We ran DFT-r2SCAN on tetragonal MnPt6In (P4/mmm, No. 123) and found that its manganese site moment is 4.06 μB.